Simulation summary

[DFT (r2SCAN)] Ca-Pt-Ga compound Ca3Pt8Ga [R3m]: ε_2 at 3 eV excluding the intraband (Drude) term = 14, ε_2 at 5 eV excluding the intraband (Drude) term = 6.6
[DFT (r2SCAN)] Pt-Pb compound PtPb4 [P4/nbm]: ε_2 at 0.5 eV excluding the intraband (Drude) term = 98, ε_2 at 0.75 eV excluding the intraband (Drude) term = 73, ε_2 at 1 eV excluding the intraband (Drude) term = 58, ε_2 at 1.25 eV excluding the intraband (Drude) term = 45, ε_2 at 1.5 eV excluding the intraband (Drude) term = 35, ε_2 at 2 eV excluding the intraband (Drude) term = 18
[DFT (r2SCAN)] Hf-Ru-Ga compound HfRuGa5 [P4/mmm]: ε_2 at 0.5 eV excluding the intraband (Drude) term = 60, ε_2 at 0.75 eV excluding the intraband (Drude) term = 34, ε_2 at 1 eV excluding the intraband (Drude) term = 21, ε_2 at 1.25 eV excluding the intraband (Drude) term = 18, ε_2 at 1.5 eV excluding the intraband (Drude) term = 15, ε_2 at 2 eV excluding the intraband (Drude) term = 18
[DFT (r2SCAN)] Ti3Ag [Pm-3n]: ε_2 at 0.5 eV excluding the intraband (Drude) term = 84, ε_2 at 0.75 eV excluding the intraband (Drude) term = 66, ε_2 at 1 eV excluding the intraband (Drude) term = 48, ε_2 at 1.25 eV excluding the intraband (Drude) term = 47, ε_2 at 1.5 eV excluding the intraband (Drude) term = 46, ε_2 at 2 eV excluding the intraband (Drude) term = 19
[DFT (r2SCAN)] HoCo3Cu2 [P6/mmm]: ε_2 at 3 eV excluding the intraband (Drude) term = 13, ε_2 at 5 eV excluding the intraband (Drude) term = 6.4
[r²SCAN+rVV10] strontium nickel carbide SrNiC [P4/nmm]: ε_2 at 0.5 eV excluding the intraband (Drude) term = 25, ε_2 at 0.75 eV excluding the intraband (Drude) term = 22, ε_2 at 1 eV excluding the intraband (Drude) term = 23, ε_2 at 1.25 eV excluding the intraband (Drude) term = 25, ε_2 at 1.5 eV excluding the intraband (Drude) term = 20, ε_2 at 2 eV excluding the intraband (Drude) term = 7.2
[DFT (r2SCAN)] Pd-Ag-Au compound Pd2Ag5Au4 [P2/m]: ε_2 at 0.5 eV excluding the intraband (Drude) term = 50, ε_2 at 0.75 eV excluding the intraband (Drude) term = 35, ε_2 at 1 eV excluding the intraband (Drude) term = 30, ε_2 at 1.25 eV excluding the intraband (Drude) term = 23, ε_2 at 1.5 eV excluding the intraband (Drude) term = 19, ε_2 at 2 eV excluding the intraband (Drude) term = 14
[DFT (r2SCAN)] Hf2Ru5GeB2 [P4/mbm]: ε_2 at 0.5 eV excluding the intraband (Drude) term = 36, ε_2 at 0.75 eV excluding the intraband (Drude) term = 27, ε_2 at 1 eV excluding the intraband (Drude) term = 17, ε_2 at 1.25 eV excluding the intraband (Drude) term = 11, ε_2 at 1.5 eV excluding the intraband (Drude) term = 13, ε_2 at 2 eV excluding the intraband (Drude) term = 17